DFT results

Calculations on K₄PtO₂ (space group R3̄m) with HSE06 yield a unit cell volume (hexagonal axes, Z = 3) of 452.6 Å³.

Calculations on BaCaH₄ (space group P4/nmm) with r²SCAN yield a unit cell volume of 189.5 Å³ and a number of formula units Z of 2.

With PBEsol, we obtain for CoRh₆Ni (space group I4/mmm) a unit cell volume of 205.5 Å³ and a number of formula units Z of 2.

Calculations on Hg₄ZnCdTe₆ (space group C2) with PET-OMAD-S (machine-learned potential) yield a unit cell volume of 704.1 Å³, a number of atoms in the cell of 24 and a volume per atom of 29.34 Å³.

Calculations on NaLuO₂ (space group P6₃/mmc) with r²SCAN yield a unit cell volume of 105.8 Å³ and a number of formula units Z of 2.

With r²SCAN+rVV10, we obtain for In₂TiCl₆ (space group Fm3̄m) a unit cell volume of 908.3 Å³ and a number of formula units Z of 4.

Calculations on Li₂ZnS₂ (space group P4₂/nmc) with r²SCAN yield a unit cell volume of 171.0 Å³ and a number of atoms in the cell of 10.

With revPBE+D3(BJ), we obtain for Li₂ClBr (space group P3m1) a unit cell volume of 85.95 Å³, a number of formula units Z of 1 and a volume per atom of 21.49 Å³.